DFT results

* AgSc3Mg4 [P4/mmm]: SevenNet-l3i5 (machine-learned potential) unit cell volume (Z = 1) 175.5 Å³
* La2PdIrO6 [Pbca]: r2SCAN meta-GGA cell volume (40 atoms) 561.6 Å³
* TaSr2SbO6 [P2_1/c]: r2SCAN meta-GGA cell volume V 286.0 Å³, number of formula units Z 2
* CaSb3Se6 [P2_1/m]: r2SCAN+rVV10 conventional cell volume (Z = 2) 542.4 Å³
* C8H6Cl4 [P-1]: r2SCAN+D4 cell volume V 240.6 Å³, number of formula units Z 1, volume per atom 13.37 Å³
* Fe12Si3Ge [Pm-3m]: SevenNet-0 (machine-learned potential) conventional cell volume 179.4 Å³, number of formula units Z 1
* InGa2AlO6 [R-3]: DFT-LDA volume of the conventional unit cell (hexagonal axes) 308.7 Å³, number of atoms in the cell 30, volume per atom 10.29 Å³
* ε-SnCu3 [Pmmn]: r2SCAN meta-GGA volume of the unit cell 112.2 Å³, number of formula units Z 2
* Cd2Ni3Mn3C2 [P4mm]: DFT (PBE) cell volume V (10 atoms) 119.7 Å³
* HfZrO4 [C2]: DFT (PBE) unit cell volume 734.6 Å³, number of formula units Z 4
* ZnMgSi2P4 [I-4]: r2SCAN meta-GGA unit cell volume 317.9 Å³, number of atoms in the cell 16
* NbS (niobium(II) sulfide) [Fm-3m]: DFT (PBEsol) cell volume V 124.3 Å³, number of atoms in the cell 8
* AlBO3 (aluminium orthoborate) [P-3m1]: r2SCAN meta-GGA unit cell volume (30 atoms) 254.1 Å³
* SbAlNP [P3m1]: r2SCAN meta-GGA unit cell volume (Z = 2) 159.1 Å³, volume per atom 19.89 Å³
* Pb2GeS3 [P3m1]: DFT (PBE) cell volume 299.3 Å³, number of atoms in the cell 12
* MgV2O6 (magnesium metavanadate) [C2/m]: CHGNet 0.3.0 (machine-learned potential) cell volume V (18 atoms) 249.8 Å³, volume per atom 13.88 Å³
* Ga3Ca2Si [Cm]: HSE06 hybrid DFT unit-cell volume 252.7 Å³, number of formula units Z 2
* Sr2SbBr [R-3m]: r2SCAN meta-GGA volume of the unit cell (hexagonal axes, Z = 3) 444.9 Å³, volume per atom 37.08 Å³
* TaNb3BiN3 [Cm]: HSE06 hybrid DFT cell volume V (16 atoms) 236.8 Å³, volume per atom 14.80 Å³
* SnHfSO [P3m1]: SCAN volume of the unit cell 74.97 Å³, number of formula units Z 1
* ZrPt [Pmma]: r2SCAN+rVV10 unit cell volume 71.96 Å³, number of atoms in the cell 4, volume per atom 17.99 Å³
* NiPtRu2 [P-6m2]: PET-OMat-S (machine-learned potential) unit cell volume (4 atoms) 54.49 Å³
* Na2KRbSe2 [P4mm]: optB88-vdW unit-cell volume 178.2 Å³, number of atoms in the cell 6
* LaCsSi4 [C222_1]: DFT (PBEsol) unit-cell volume 573.4 Å³, number of atoms in the cell 24
* AuSrBaAs [F-43m]: DFT-LDA unit cell volume (16 atoms) 441.3 Å³
* Ni2RhRu [P3m1]: DFT (PBEsol) volume of the unit cell (4 atoms) 48.40 Å³
* SrTl2O4 [Pnma]: r2SCAN meta-GGA unit cell volume 406.6 Å³, number of formula units Z 4
* Al3YC3 [P6_3/mmc]: PET-OMAD-S (machine-learned potential) cell volume (14 atoms) 173.5 Å³
* GaCoF7 [P-1]: r2SCAN+U unit cell volume (Z = 2) 214.0 Å³
* ZrCo2Se3 [C2/m]: r2SCAN+rVV10 volume of the unit cell (96 atoms) 2030 Å³
* Sc3S2 [P63mc]: r2SCAN+rVV10 volume of the unit cell 193.7 Å³, number of atoms in the cell 10
* TiWTa2 [F-43m]: EAM (force field) conventional cell volume (Z = 4) 275.3 Å³, volume per atom 17.21 Å³